Formula, Symmetry, Case, Functional, Conduction band minimum below the vacuum level [eV]
(010)-oriented Ca2VO4 surface, Pbam, 9.2-Å-thick slab, r²SCAN+D3(BJ)-ATM, 1.7
(010)-oriented MgNb2O4 surface, Pbcm, "top layer a half-occupied layer of Mg, then 2 O, 2 Nb, 2 O, Mg and 2 O, from the bulk band edges", hybrid DFT (HSE06), 0.0
Cd3Zn2Se2Te3, Imm2, "(100) surface, 8.7 Å film", hybrid DFT (HSE06), 3.6
(130)-oriented Ba2Nb2O7 surface, Cmc21, "top layer O, then O and Ba, from the bulk band edges", DFT (r2SCAN), 2.5
YCo(CN)6, P63/mmc, "(0001) surface, ending in half a plane of Co over 3 C, from the bulk band edges", DFT (r2SCAN), 2.8
(11-1)-oriented Ba2LaRuO6 surface, C2/m, "top layer O, then LaRuO2, from the bulk band edges", DFT (r2SCAN), 3.1